First-principles data

* Ag6SbO6 (P-31c): r2SCAN meta-GGA energy above hull (E_hull) 0.0 meV per atom, atomization energy per atom 3.37 eV per atom, density of states at the Fermi energy 0.34 per eV per atom, bare linear specific-heat coefficient γb 10.4 mJ/(mol K²), ρ_calc 7.80 g cm⁻³, ΔHf (incl. SOC) -0.540 eV per atom
* La-Cu-In compound La4CuIn12 (Im-3m): r2SCAN meta-GGA energy above hull (E_hull) 22 meV per atom, atomization energy per atom 3.39 eV per atom, density of states at the Fermi energy 0.42 per eV per atom, bare linear specific-heat coefficient γb 17.0 mJ/(mol K²), ρ_calc 7.51 g cm⁻³
* Y6P3SeS2 (C2/m): r2SCAN meta-GGA energy above hull (E_hull) 4 meV per atom, atomization energy per atom 5.72 eV per atom, density of states at the Fermi energy 0.32 per eV per atom, bare linear specific-heat coefficient γb 9.1 mJ/(mol K²), ρ_calc 4.72 g cm⁻³
* La-Ni-Ru compound La2Ni2Ru (C2/c): r2SCAN meta-GGA energy above hull (E_hull) 45 meV per atom, atomization energy per atom 4.92 eV per atom, density of states at the Fermi energy 0.89 per eV per atom, bare linear specific-heat coefficient γb 10.45 mJ/(mol K²), ρ_calc 8.29 g cm⁻³